Calculated properties

With r2SCAN meta-GGA, we obtain for Y2Ga2Ge (C2/m) an energy above hull (E_hull) of 100 meV/atom, a cohesive energy of 4.31 eV per atom, a density of states at the Fermi level of 0.43 per eV per atom, an unrenormalized Sommerfeld coefficient γ0 of 5.10 mJ/(mol K²) and a density ρ of 5.91 g/cc. With r2SCAN+rVV10, we obtain for SnBi3 (Pmm2) an energy above hull (E_hull) of 67 meV/atom, a cohesive energy of 2.71 eV per atom, a density of states at the Fermi level of 0.41 per eV per atom, an unrenormalized Sommerfeld coefficient γ0 of 3.92 mJ/(mol K²), a density ρ of 9.29 g/cc and a formation energy E_f calculated with spin–orbit coupling (SOC) of 0.080 eV per atom. Calculations on Co10AlB3 (Fm-3m) with r2SCAN meta-GGA yield an energy above hull (E_hull) of 65 meV/atom, a cohesive energy of 5.09 eV per atom, a density of states at the Fermi level of 0.92 per eV per atom, an unrenormalized Sommerfeld coefficient γ0 of 30.5 mJ/(mol K²) and a density ρ of 7.79 g/cc. With r2SCAN meta-GGA, we obtain for Sc5ZrIn2 (Pbam) an energy above hull (E_hull) of 32 meV/atom, a cohesive energy of 4.17 eV per atom, a density of states at the Fermi level of 0.71 per eV per atom, an unrenormalized Sommerfeld coefficient γ0 of 13.28 mJ/(mol K²) and a density ρ of 4.91 g/cc. Calculations on PbNiPuO6 (P-31c) with r2SCAN+U yield an energy above hull (E_hull) of 91 meV/atom, a density of states at the Fermi level of 0.21 per eV per atom, an unrenormalized Sommerfeld coefficient γ0 of 4.59 mJ/(mol K²), a density ρ of 8.45 g/cc and a formation energy E_f calculated with spin–orbit coupling (SOC) of -1.810 eV per atom. With r2SCAN meta-GGA, we obtain for HoRhIn5 (P4/mmm) an energy above hull (E_hull) of 0.0 meV/atom, a density of states at the Fermi level of 0.29 per eV per atom, an unrenormalized Sommerfeld coefficient γ0 of 4.76 mJ/(mol K²) and a density ρ of 8.84 g/cc. With r2SCAN meta-GGA, we obtain for AlSiP (R3m) a phonon contribution to the entropy (T = 50 K) of 2.7 J/(mol K), a phonon contribution to the entropy (T = 100 K) of 12.6 J/(mol K), a phonon contribution to the entropy (T = 200 K) of 37.8 J/(mol K), a phonon contribution to the entropy (T = 298 K) of 59.7 J/(mol K), a phonon contribution to the entropy (T = 600 K) of 106.5 J/(mol K) and a phonon contribution to the entropy (T = 1000 K) of 143.4 J/(mol K). Calculations on CrFe2B4 (Immm) with r2SCAN meta-GGA yield an energy above hull (E_hull) of 10 meV/atom, a cohesive energy of 5.66 eV per atom, a density of states at the Fermi level of 0.29 per eV per atom, an unrenormalized Sommerfeld coefficient γ0 of 4.76 mJ/(mol K²) and a density ρ of 6.24 g/cc. With r2SCAN meta-GGA, we obtain for ordered Sr0.5Ca0.5Pd2 (F-43m) an energy above hull (E_hull) of 9 meV/atom, a cohesive energy of 4.06 eV per atom, a density of states at the Fermi level of 0.44 per eV per atom, an unrenormalized Sommerfeld coefficient γ0 of 3.12 mJ/(mol K²) and a density ρ of 7.85 g/cc. In the lab, Ta (Im-3m) shows a heat capacity of 25.3 J/(mol K) (293 K). With r2SCAN meta-GGA, we obtain for body-centered cubic Ta a constant-volume heat capacity at 50 K of 11.2 J/(mol K), a constant-volume heat capacity at 100 K of 19.8 J/(mol K), a constant-volume heat capacity at 200 K of 23.5 J/(mol K), a constant-volume heat capacity at 298 K of 24.3 J/(mol K), a constant-volume heat capacity at 600 K of 24.8 J/(mol K) and a constant-volume heat capacity at 1000 K of 24.9 J/(mol K). Calculations on Sc3RhGaAl2SnGe (Pm) with PBEsol+DMFT yield a Sommerfeld constant of 7.191 mJ/(mol K²). Calculations on In3AsSe3 (Pmn21) with r2SCAN+rVV10 yield a phonon contribution to the entropy (T = 50 K) of 55.3 J/(mol K), a phonon contribution to the entropy (T = 100 K) of 123.2 J/(mol K), a phonon contribution to the entropy (T = 200 K) of 222.6 J/(mol K), a phonon contribution to the entropy (T = 298 K) of 287.7 J/(mol K), a phonon contribution to the entropy (T = 600 K) of 407.4 J/(mol K) and a phonon contribution to the entropy (T = 1000 K) of 495.6 J/(mol K). Calculations on Ba2NiPdIn4 (Amm2) with r2SCAN meta-GGA yield an energy above hull (E_hull) of 45 meV/atom, a cohesive energy of 3.35 eV per atom, a density of states at the Fermi level of 0.48 per eV per atom, an unrenormalized Sommerfeld coefficient γ0 of 9.04 mJ/(mol K²) and a density ρ of 6.99 g/cc. With PBEsol+DMFT, we obtain for SrRhCoP2 (I-4m2) a Sommerfeld constant of 14.240 mJ/(mol K²). Calculations on RhCu3Ga3 (P63/m) with r2SCAN meta-GGA yield an energy above hull (E_hull) of 67 meV/atom, a cohesive energy of 3.91 eV per atom, a density of states at the Fermi level of 0.36 per eV per atom, an unrenormalized Sommerfeld coefficient γ0 of 5.95 mJ/(mol K²) and a density ρ of 9.10 g/cc. With r2SCAN meta-GGA, we obtain for Zr2Ni2AlSb (I-42d) a phonon contribution to the entropy (T = 50 K) of 9.6 J/(mol K), a phonon contribution to the entropy (T = 100 K) of 46.2 J/(mol K), a phonon contribution to the entropy (T = 200 K) of 118.8 J/(mol K), a phonon contribution to the entropy (T = 298 K) of 171.6 J/(mol K), a phonon contribution to the entropy (T = 600 K) of 271.8 J/(mol K) and a phonon contribution to the entropy (T = 1000 K) of 347.4 J/(mol K). Calculations on Fe2NiB (I-4) with PBEsol+DMFT yield a Sommerfeld constant of 66.12 mJ/(mol K²). Calculations on Rh3CuZn4 (I4/mmm) with r2SCAN meta-GGA yield an energy above hull (E_hull) of 0.0 meV/atom, a cohesive energy of 3.68 eV per atom, a density of states at the Fermi level of 0.25 per eV per atom, an unrenormalized Sommerfeld coefficient γ0 of 4.80 mJ/(mol K²) and a density ρ of 10.05 g/cc. With r2SCAN meta-GGA, we obtain for Mo5NiRh6 (Immm) an energy above hull (E_hull) of 53 meV/atom, a cohesive energy of 5.60 eV per atom, a density of states at the Fermi level of 0.64 per eV per atom, an unrenormalized Sommerfeld coefficient γ0 of 18.2 mJ/(mol K²) and a density ρ of 11.32 g/cc. With r2SCAN meta-GGA, we obtain for KMnP (P4/nmm) a constant-volume heat capacity at 50 K of 18.9 J/(mol K), a constant-volume heat capacity at 100 K of 45.3 J/(mol K), a constant-volume heat capacity at 200 K of 64.5 J/(mol K), a constant-volume heat capacity at 298 K of 69.9 J/(mol K), a constant-volume heat capacity at 600 K of 73.5 J/(mol K) and a constant-volume heat capacity at 1000 K of 74.4 J/(mol K). Calculations on YbNi2H6 (P6/mmm) with r2SCAN meta-GGA yield an energy above hull (E_hull) of 0.0 meV/atom, a cohesive energy of 3.18 eV per atom, a density of states at the Fermi level of 0.47 per eV per atom, an unrenormalized Sommerfeld coefficient γ0 of 9.90 mJ/(mol K²), a density ρ of 7.27 g/cc and a formation energy E_f calculated with spin–orbit coupling (SOC) of -0.372 eV per atom. Calculations on YbIrGe3 (I4mm) with r2SCAN meta-GGA yield an energy above hull (E_hull) of 24 meV/atom, a cohesive energy of 4.73 eV per atom, a density of states at the Fermi level of 0.44 per eV per atom, an unrenormalized Sommerfeld coefficient γ0 of 5.15 mJ/(mol K²), a density ρ of 10.14 g/cc and a formation energy E_f calculated with spin–orbit coupling (SOC) of -0.573 eV per atom. Calculations on CoV (Pm-3m) with PBEsol+DMFT yield a Sommerfeld constant of 26.10 mJ/(mol K²). With PET-OMAD-S (machine-learned potential), we obtain for WC-type MoN (P-6m2) a minimum optical phonon frequency ω_min at the Γ point (imaginary modes negative) of 479.4 cm^-1, an average linear thermal expansion coefficient at 300 K of 6.784 ppm/°C, a basal-plane linear expansion coefficient α⊥ at 300 K of 9.934 ppm/°C, a c-axis coefficient of thermal expansion (CTE) at 300 K of 0.485 ppm/°C, a macroscopic Grüneisen parameter at 300 K of 1.966 and a CP(T = 300 K) of 40.36 J/(mol K).